Formula, Symmetry, Theory, Result
LiGe2N3, Cmc21, r²SCAN, na 2.219; refractive index for light polarized along the b axis 2.156; refractive index for light polarized along the c axis 2.206
SrAgSb2, P4/nmm, r2SCAN+rVV10, volume-normalized absorption cross section of a small nanosphere in water (400–700 nm) 29 μm²/μm³; volume-normalized absorption cross section of a small nanosphere in water (700–1350 nm) 7.5 μm²/μm³
LiScGa2Cl6, P21/c, r²SCAN, effective mass of holes at 3° to the ab-plane normal 1.0 m_e; hole eff. mass (b direction) 2.7 m_e; hole effective mass mh* at 3° from [100] 3.8 m_e
BiPtRh2O6, Cmmm, the RPA on the bulk modulus (on r2SCAN's orbitals), random phase approximation (RPA) bulk modulus B 205 GPa